Chevrel-phase Mo6YS8 (No. 148); r²SCAN; C_V,m at 50 K: 57 J/(mol K); C_V,m at 100 K: 159 J/(mol K); C_V,m at 200 K: 285 J/(mol K); C_V,m at 298 K: 328 J/(mol K); C_V,m at 600 K: 362 J/(mol K); C_V,m at 1000 K: 369 J/(mol K)
Fe4TiMg (No. 216); PBEsol+DMFT; Sommerfeld constant: 91.14 mJ/(mol K²)